Simulation summary

With r2SCAN meta-GGA, we obtain for tetragonal Mn$_3$Co$_4$As (I4/mmm, #139) a saturation magnetisation μ_0M_s of 1.76 T and a P(E$_F$) of 99 %.